DFT results

Within r2SCAN, SrCaLa2Co (P4/mmm) is found to have an E_hull of 93 meV/atom, an atomization energy per atom of 3.24 eV/atom, an electronic DOS g(EF) of 0.80 per eV per atom, a bare Sommerfeld coefficient of 9.40 mJ/(mol K²) and a ρ_calc of 4.34 g/cm³.